1. Ho3Al10 [Immm]: GGA-PBE formation enthalpy -0.35 eV/atom